Within LDA, rhombohedral KScIn2Br6 [R3, rhombohedral] (remark: doubtful) is found to have a CBM effective mass of 2.54 m_0.
Within r²SCAN+U, CrSn2O5 [P-1] is found to have a ρ × λ (worst axis) of 211 ×10⁻¹⁶ Ω m².
Within PBEsol, Ta2AlC MAX phase [P63/mmc, hexagonal] ((10-10) in-plane biaxial strain of -2.4%) (remark: without LO-TO splitting) is found to have a maximum zone-center phonon frequency (no LO-TO splitting) of 718 cm-1.
Pm-3m SrTiO3(100) on C2/c Ta2O5(110) was studied in r²SCAN+rVV10, where its work per unit area to separate the interface into two free surfaces equals 1.57 J/m², its minimum interfacial distance equals 1.85 Å and its potential step due to the interface dipole equals -0.16 eV.
Within r2SCAN, orthorhombic Sr2Au3Zn5 [Ibam, orthorhombic] is found to have a real part of the relative permittivity at 633 nm of -15 and an imaginary part of the dielectric constant at a wavelength of 633 nm of 15.
Within PET-OMat-S (machine-learned potential), tetragonal Sc2RuAg2 [I4/mmm, tetragonal] is found to have a frequency of the lowest Γ-point optical mode (negative values denote imaginary frequencies) of 102.7 cm-1.
Within r2SCAN, Ca3IrAl3Si2 [P-62m] is found to have a ρ × λ (worst axis) of 23.3 ×10⁻¹⁶ Ω m².
rhombohedral Nb5CN4 [R-3m, rhombohedral] (under 6 GPa pressure) was studied in LDA, where its computed band gap equals 0.00 eV.
Within r2SCAN, orthorhombic SrCu3Zn [Imma, orthorhombic] is found to have a ρ × λ (worst axis) of 19.8 ×10⁻¹⁶ Ω m².
Within r2SCAN, tetragonal Ag2SO4 (silver(I) sulfate) [I-42m, tetragonal] is found to have a band center of the strongest IR absorption of 1054 cm-1, an IIR of the strongest band of 1915 km/mol, a total integrated IR intensity of 3460 km/mol and a highest polar LO phonon frequency of 1125 cm-1.
Within r2SCAN, alpha-samarium(III) molybdate is found to have a hole band mass in a direction inclined at 11° to [100] of 5.4 m_0, a m* of holes at 11° from the normal to (001) of 12 m_0 and a m*h,b of 31 m_0.
A vacant Te site in sulvanite-type copper vanadium telluride [P-43m, cubic] (growth conditions giving the lowest defect formation energy) was studied in r²SCAN+rVV10 with HSE06 band edges, where its formation energy with the Fermi level at midgap equals 2.93 eV.
Within r²SCAN+rVV10, Ru(0001) [P63/mmc] on YPt2(111) [Fd-3m] is found to have a work per unit area to separate the interface into two free surfaces of 4.26 J/m², a minimum interfacial distance of 2.69 Å and a Φ(Ru) − Φ(YPt2) of 0.21 eV.
rhombohedral ordered Sr0.75Ca0.25Si2 [R32, rhombohedral] was studied in r2SCAN, where its free-carrier plasma frequency equals 0.86 eV, its rms Fermi velocity ⟨v_F²⟩^(1/2) equals 2.14 ×10⁵ m/s, its resistivity–mean free path product (ρλ) equals 163 ×10⁻¹⁶ Ω m², its ωp,min equals 0.83 eV, its largest principal plasma frequency equals 0.92 eV and its ρλ along the most favorable axis equals 138 ×10⁻¹⁶ Ω m².
Within r2SCAN, AuIn3O6 [P-1] (at 300 K) is found to have a lattice thermal conductivity κL in the a direction of 8.5 W/m-K, a lattice thermal conductivity along the b axis of 8.5 W/m-K and a c-axis phonon thermal conductivity kph of 6.1 W/m-K.
Within r2SCAN, Ca2LaSnN [P4/mmm] is found to have a reflectivity (450 nm) of 39 %, a reflectivity (550 nm) of 36 %, a reflectivity (633 nm) of 35 % and a reflectivity (650 nm) of 35 %.
Within r2SCAN, CaNiIn6 [P4/mmm] is found to have a ρ × λ (worst axis) of 19.0 ×10⁻¹⁶ Ω m².
a (10-10)-oriented D019 Ni3Sn surface (9.1 Å thick) was studied in HSE06, where its near-Fermi-level density of states (DOS, window half-width ≈ 0.2 eV) equals 0.468 states/eV per atom.
P6/mmm TaB2(0001) on R-3m Ba3P2O8(01-15), fit 2 was studied in r²SCAN+rVV10, where its minimum interfacial distance equals 2.16 Å and its potential step due to the interface dipole equals 2.35 eV.
Within r²SCAN+rVV10 and r²SCAN, In4As3P [P-43m] is found to have an average electronic permittivity εel of 12.07.
N on O's site in rock-salt CaO [Fm-3m] was studied in r²SCAN with HSE06 band edges, where its 0–0 transition energy for electron capture starting from charge state 0 equals 2.86 eV, its relaxation energy for electron capture in charge state 0 equals 0.83 eV, its average vibrational quantum for electron capture by a centre of charge 0 equals 54 meV, its Huang–Rhys factor S (lower bound, electron capture, q = 0) equals 15.3 and its emission peak energy for radiative electron capture in charge state 0 equals 2.02 eV.
Within r2SCAN, Sc4Pt3Zn [R-3m] is found to have a Sc 3d partial density of states at the Fermi level per eV per Sc atom of 0.64, a Pt 5d partial density of states at the Fermi level per eV per Pt atom of 0.28 and a Zn 3d partial density of states at the Fermi level per eV per Zn atom of 0.009.
Within r²SCAN with HSE06 band edges, a vacant S site in trigonal Ag2Sc2HfS6 [P-31m, trigonal] (growth conditions giving the lowest defect formation energy) (remark: further charges may be stable; The perfect crystal gains by a distortion that a defect or a carrier set off in another calculation, so it is probably unstable at 0 K, and these numbers are for the undistorted form) is found to have a formation energy with the Fermi level at midgap of 2.50 eV.
orthorhombic NaCdVO4 [Cmcm, orthorhombic] was studied in r2SCAN, where its ε∞ equals 3.63, its vibrational part of the static dielectric constant equals 10.5, its refractive index (RI) equals 1.91, its n_max − n_min equals 0.060, its electronic zero-frequency reflectivity R(0) equals 0.097 and its electronic polarisability equals 10.4 Å³ per formula unit.